DFT results

Mg₃Ag₆In₂ (C2/m) / r2SCAN / states at the Fermi level 0.29 per eV per atom